Calculated properties

| Compound | Symmetry | Case | Method | Remark | Result |
|---|---|---|---|---|---|
| Ba2Hf3O8 | C2/m | point defect K_Ba | r2SCAN with HSE06 band edges | - | transition level ε(0/1-) measured from the VBM 1.17 eV; transition level ε(0/1-) measured down from the CBM 4.53 eV |
| non-crystalline Zr2Al2O7 | - | point defect La_Zr, site-to-site average | r²SCAN | the same calculation in HSE06 failed its lab check; a learned potential made the glass | transition level ε(0/1-) measured from the VBM 0.49 eV |
| α-Al2O3 | R-3c | C on O's site next to Si on Al's site | HSE | the host may rearrange around C_O–Si_Al(+7); C_O–Si_Al(+7) may not be converged; C_O–Si_Al(+5) has rearranged away from the named sites; C_O–Si_Al(+5) may not be converged; the host may rearrange around C_O–Si_Al(+5) | transition level ε(7+/5+) measured from the VBM 0.55 eV; transition level ε(7+/5+) measured down from the CBM 7.55 eV |
| non-crystalline TiO2 | - | point defect Hf_Ti, site-to-site average | r²SCAN | the same calculation in HSE06 failed its lab check; a learned potential made the glass | transition level ε(1+/0) measured from the VBM 0.15 eV; transition level ε(0/1-) measured from the VBM 2.89 eV |
| wurtzite-stannite Cu2ZnGeS4 | Pmn21 | Cr on Zn's site | HSE | - | transition level ε(0/1-) measured from the VBM 1.46 eV; transition level ε(0/1-) measured down from the CBM 0.31 eV |
| diamond cubic Si | Fd-3m | Zn on Si's site next to interstitial Fe | HSE | at or just beyond a band edge in HSE06 | transition level ε(1+/0) measured from the VBM 0.00 eV; transition level ε(1+/0) measured down from the CBM 1.14 eV |
| Pr2O2Te | I4/mmm | point defect H_i | DD-RSH-CAM | 4f levels left out | transition level ε(1+/1-) measured from the VBM 1.08 eV; transition level ε(1+/1-) measured down from the CBM 1.59 eV |
| Ca8AsP3I4 | R-3m | point defect Pr_Ca, Wyckoff 6c, x = 0, y = 0, z = 0.27 | HSE | further charges may be stable; 4f levels left out | transition level ε(1+/0) measured from the VBM 2.11 eV; transition level ε(1+/0) measured down from the CBM 0.15 eV |
| Ta2FePtSn2 | I-42d | point defect V_Ta | r2SCAN with HSE06 band edges | - | transition level ε(0/2-) measured from the VBM 0.38 eV; transition level ε(0/2-) measured down from the CBM 1.02 eV; transition level ε(2-/3-) measured from the VBM 0.40 eV; transition level ε(2-/3-) measured down from the CBM 1.00 eV |
| Ca3Si8P14 | P21/c | point defect O_P, 4e site (0.41, 0.1, 0.29) | HSE | - | transition level ε(1+/1-) measured from the VBM 0.52 eV; transition level ε(1+/1-) measured down from the CBM 1.00 eV |
| HfGeO4 | I41/a | point defect Ge_i | HSE | further charges may be stable | transition level ε(4+/2+) measured from the VBM 3.53 eV; transition level ε(4+/2+) measured down from the CBM 2.71 eV; transition level ε(2+/0) measured from the VBM 4.04 eV; transition level ε(2+/0) measured down from the CBM 2.20 eV; transition level ε(0/2-) measured from the VBM 4.51 eV; transition level ε(0/2-) measured down from the CBM 1.73 eV |
| CsBa2Ta3O10 | P4/mmm | Ba on Cs's site | HSE | - | transition level ε(1+/0) measured from the VBM 3.38 eV; transition level ε(1+/0) measured down from the CBM 0.00 eV |
| HfZrO4 | Pc | H_i–V_Zr complex, ordered alloy phase | HSE | v_Zr–H_i(-5) may not be converged | transition level ε(3-/5-) measured from the VBM 5.08 eV; transition level ε(3-/5-) measured down from the CBM 0.50 eV |
| cristobalite-type BAsO4 | I-4 | point defect V_B | HSE | further charges may be stable | transition level ε(1-/2-) measured from the VBM 3.93 eV; transition level ε(1-/2-) measured down from the CBM 2.93 eV; transition level ε(2-/3-) measured from the VBM 4.47 eV; transition level ε(2-/3-) measured down from the CBM 2.39 eV |
| alpha-quartz SiO2 | P3221 | C on Si's site next to interstitial Na | HSE | the host may rearrange around C_Si–Na_i(-1); the host may rearrange around C_Si–Na_i(-2); some electrons of C_Si–Na_i(-2) may be the host's own; C_Si–Na_i can rearrange into a lower defect | transition level ε(1-/2-) measured from the VBM 7.35 eV; transition level ε(1-/2-) measured down from the CBM 0.43 eV |
| Ga(IO3)3 | P63 | point defect V_O, Wyckoff 6c, x = 0.05, y = 0.22, z = 0.89 | r2SCAN with HSE06 band edges | further charges may be stable | transition level ε(2+/0) measured from the VBM 1.72 eV; transition level ε(2+/0) measured down from the CBM 3.19 eV |
| DyPS4 | I41/acd | point defect Cl_S, Wyckoff site 32g, x = 0.09, y = 0.11, z = 0.0 | r2SCAN with HSE06 band edges | further charges may be stable; 4f levels left out | transition level ε(1+/1-) measured from the VBM 1.82 eV; transition level ε(1+/1-) measured down from the CBM 1.39 eV |
| wurtz-kesterite Cu2ZnSiS4 | - | point defect Al_Zn | DD-RSH-CAM | - | transition level ε(1+/1-) measured from the VBM 3.04 eV; transition level ε(1+/1-) measured down from the CBM 0.70 eV |
| Cd4SeS3 | R3m | point defect S_i | r2SCAN+rVV10 with HSE06 band edges | - | transition level ε(1+/0) measured from the VBM 0.25 eV; transition level ε(1+/0) measured down from the CBM 1.46 eV |
| Zn2Sn2As3N | C2 | point defect H_i | HSE | - | transition level ε(1+/0) measured from the VBM 0.28 eV; transition level ε(1+/0) measured down from the CBM 0.00 eV |
| HfI4 | C2/c | point defect Cu_i | r2SCAN+rVV10 with HSE06 band edges | - | transition level ε(1+/0) measured from the VBM 2.17 eV; transition level ε(1+/0) measured down from the CBM 0.69 eV |
| cubic CsK2Sb | - | point defect H_i | r2SCAN+rVV10 with HSE06 band edges | further charges may be stable | transition level ε(1+/1-) measured from the VBM 1.24 eV; transition level ε(1+/1-) measured down from the CBM 0.53 eV |
| GaAl4Sb5 | Imm2 | point defect Sb_Ga | DD-RSH-CAM | - | transition level ε(2+/1+) measured from the VBM 0.58 eV; transition level ε(2+/1+) measured down from the CBM 1.06 eV; transition level ε(1+/0) measured from the VBM 0.98 eV; transition level ε(1+/0) measured down from the CBM 0.66 eV |
| Zn3BeTe4 | I-42m | Fe on Zn's site, site 2a at 0 0 0 | HSE | - | transition level ε(0/1-) measured from the VBM 1.83 eV; transition level ε(0/1-) measured down from the CBM 0.96 eV |
| CaGeO3 garnet | - | point defect Ge_i | DD-RSH-CAM | further charges may be stable | transition level ε(4+/2+) measured from the VBM 3.82 eV; transition level ε(4+/2+) measured down from the CBM 2.58 eV; transition level ε(2+/0) measured from the VBM 5.11 eV; transition level ε(2+/0) measured down from the CBM 1.29 eV |
| m-ZrO2 | - | F_i–Hf_Zr complex | HSE | Hf_Zr–F_i(+1) can rearrange into a lower defect; Hf_Zr–F_i can rearrange into a lower defect | transition level ε(1+/0) measured from the VBM 0.65 eV; transition level ε(1+/0) measured down from the CBM 4.55 eV |
| non-crystalline Al3NO3 | - | point defect O_i, site-to-site average | HSE | this method failed its lab check in oxides; a learned potential made the glass | transition level ε(0/2-) measured from the VBM 2.08 eV; transition level ε(0/2-) measured down from the CBM 2.49 eV |
| monoclinic HfO2 | P21/c | point defect Hf_i | HSE | further charges may be stable | transition level ε(4+/3+) measured from the VBM 3.16 eV; transition level ε(4+/3+) measured down from the CBM 2.55 eV; transition level ε(3+/2+) measured from the VBM 3.94 eV; transition level ε(3+/2+) measured down from the CBM 1.78 eV; transition level ε(2+/1+) measured from the VBM 4.28 eV; transition level ε(2+/1+) measured down from the CBM 1.44 eV |
| CsTmZnSe3 | Cmcm | point defect Ba_Cs | HSE | 4f levels left out | transition level ε(1+/1-) measured from the VBM 2.84 eV; transition level ε(1+/1-) measured down from the CBM 0.23 eV |
| Nb2P4O15 | P21 | point defect Cl_O, 2a site at (0.16, 0.21, 0.32) | HSE | further charges may be stable | transition level ε(1+/0) measured from the VBM 3.64 eV; transition level ε(1+/0) measured down from the CBM 1.70 eV |
| Bi6ZnO7(PO4)2 | C2 | interstitial Bi | r2SCAN with HSE06 band edges | further charges may be stable | transition level ε(3+/2+) measured from the VBM 2.34 eV; transition level ε(3+/2+) measured down from the CBM 1.72 eV; transition level ε(2+/1+) measured from the VBM 3.08 eV; transition level ε(2+/1+) measured down from the CBM 0.98 eV |
| ZrMo2O8 | C2/m | point defect Zr_Mo | r2SCAN+rVV10 with HSE06 band edges | - | transition level ε(4+/3+) measured from the VBM 1.27 eV; transition level ε(4+/3+) measured down from the CBM 3.01 eV; transition level ε(3+/2+) measured from the VBM 1.38 eV; transition level ε(3+/2+) measured down from the CBM 2.90 eV; transition level ε(2+/1+) measured from the VBM 1.73 eV; transition level ε(2+/1+) measured down from the CBM 2.56 eV |